First-principles data

η-AuSn4 [Ccce] | DFT-PBE | unit cell volume (Z = 4): 522.9 Å³ | volume per atom: 26.14 Å³
Cs4AgI3 [Cmmm] | HISS+SOC | unit cell volume (Z = 2): 939.9 Å³ | volume per atom: 58.75 Å³
SnHg2ZnTe4 [Pmm2] | hybrid DFT (HSE06) | unit cell volume: 288.5 Å³ | number of formula units Z: 1
K2NiF4-type Ba2SnO4 | DFT (r2SCAN) | conventional cell volume: 230.3 Å³ | number of atoms in the cell: 14
Hf2ZrVTe8 [P-3m1] | PBE+D3(BJ) | volume of the conventional unit cell: 326.9 Å³ | number of formula units Z: 1
rock salt LaSb | DFT (r2SCAN) | conventional cell volume: 282.7 Å³ | number of atoms in the cell: 8
Fe3Co3Cu4 [P3m1] | EAM (force field) | unit cell volume (10 atoms): 116.6 Å³
CaPTe3 [R-3] | PBE+D3(BJ) | volume of the conventional unit cell (hexagonal axes, Z = 6): 947.5 Å³
WO3 [P2/c] | r2SCAN+U | conventional cell volume: 685.9 Å³ | number of formula units Z: 12
Ag2Cu3 [R-3m] | optB88-vdW | volume of the conventional unit cell (hexagonal axes): 231.0 Å³ | number of atoms in the cell: 15
ordered Ge0.625Si0.375 [P3m1] | Tersoff (force field) | cell volume (8 atoms): 172.8 Å³
UCoP2 [P4/nmm] | hybrid DFT (HSE06) (remark: doubtful) | unit cell volume (8 atoms): 129.7 Å³